DFT results

YB3O6 (yttrium metaborate) in No. 72, chlorine at the oxygen position, 8j site at (0.07, 0.16, 0), most favorable growth conditions for the defect by r²SCAN with HSE06 band edges → formation energy with Fermi level in mid gap 1.64 eV
WSc2O6 in No. 136, fluorine at the oxygen position, Wyckoff position 4f (0.29, 0.29, 0), growth conditions most favorable for the defect by r²SCAN with HSE06 band edges (remark: further charges may be stable) → formation energy with Fermi level in mid gap -0.66 eV
MoWSe4 in No. 187, selenium-on-molybdenum antisite defect, growth conditions most conducive to defect formation by r²SCAN+rVV10 with HSE06 band edges (remark: further charges may be stable) → formation energy with Fermi level in mid gap 3.04 eV
BeGeAs2 in No. 122, carbon at the arsenic position, growth conditions most conducive to defect formation by r²SCAN with HSE06 band edges → formation energy with Fermi level in mid gap 1.90 eV